First-principles data

r2SCAN gives MoB2O6 (P-1) a unit cell volume of 502.2 Å³, a number of formula units Z of 4 and a volume per atom of 13.95 Å³.
PBE predicts that AlGaBi2 (P4/mmm, #123) has a unit cell volume of 103.4 Å³ and a number of atoms in the cell of 4.
r2SCAN+rVV10 predicts that Cr2Mo5 (C2/m, #12) has a unit cell volume (Z = 2) of 201.5 Å³.
PBE+D3(BJ) gives ScSbSeTe2 (C2/m, #12) a volume of the conventional unit cell of 567.3 Å³ and a number of formula units Z of 4.
r2SCAN gives TiAl3N4 (P-43m, #215) a unit-cell volume (Z = 1) of 87.63 Å³.
r2SCAN predicts that LuInO3 (R-3) has a conventional cell volume (hexagonal axes) of 398.1 Å³ and a number of formula units Z of 6.
N12 predicts that Fe2AgAl3 (P4/mmm, #123) has a cell volume (Z = 1) of 78.13 Å³.
revPBE predicts that tetragonal CsPb2Br5 (I4/mcm) has a volume of the conventional unit cell (32 atoms) of 1324 Å³.
r2SCAN predicts that Mn2Co4GeSi (P4/mmm) has a unit cell volume of 89.44 Å³ and a number of atoms in the cell of 8.
optB88-vdW predicts that simple cubic tin has a unit cell volume of 29.44 Å³ and a number of atoms in the cell of 1.
PBEsol gives CoCuAl (F-43m) a unit cell volume (Z = 4) of 163.2 Å³.
MACE-MPA-0 (machine-learned potential) predicts that GeHf3O8 (R3m, #160) has a volume of the unit cell (hexagonal axes) of 1010 Å³ and a number of formula units Z of 3.